Calculated properties

- NbMgLa2O6 (space group #14): r2SCAN field gradient Vzz (La) -11.3 ×10²¹ V/m², field gradient's asymmetry (La) 0.41, quadrupole coupling size (La) 56.4 MHz, highest NQR line (La) 11.9 MHz, field gradient Vzz (Mg) -0.22 ×10²¹ V/m², field gradient's asymmetry (Mg) 0.96
- BaRhO3 (barium rhodate) (space group #194): r2SCAN plasma frequency 2.27 eV, rms Fermi velocity 2.44 ×10⁵ m/s, resistivity times mean free path 28.0 ×10⁻¹⁶ Ω m², lowest plasma frequency 0.70 eV, highest plasma frequency 3.81 eV, resistivity times mean free path along best axis 11.1 ×10⁻¹⁶ Ω m²
- EuZn(OH)4·H2O (space group #2): HSE06 computed band gap 1.2 eV
- GdFrSe2 (space group #166): r²SCAN+rVV10 hole mass (in the ab plane) 0.67 m_e, hole mass (along c) 4.7 m_e
- Y2Ge2O7(100) (P43212) on top of TlInTe2(110) (I4/mcm): r²SCAN+rVV10 with HSE06 band edges valence offset (film less substrate) -3.77 eV, conduction offset (film less substrate) 1.14 eV
- In12Fe (space group #204): r2SCAN density of states within about 0.4 eV of the Fermi level 0.452 states/eV per atom, spin polarisation near the Fermi level -11.23 %, largest spin moment on one atom 2.988 μB
- Fe2HfSi2 (space group #139): r2SCAN electrons per atom (filled shells, Hf 5d) 3.3, band centre from the Fermi level (filled shells, Hf 5d) -3.06 eV, electrons per atom (filled shells, Fe 3d) 6.8, band centre from the Fermi level (filled shells, Fe 3d) -3.07 eV, electrons per atom (filled shells, Si 3p) 3.1, band centre from the Fermi level (filled shells, Si 3p) -4.38 eV
- GaMnCu2Se4 (space group #82): r2SCAN electrons per atom (filled shells, Ga 4p) 1.7, electrons per atom (filled shells, Se 4p) 4.8, band centre from the Fermi level (filled shells, Se 4p) -3.32 eV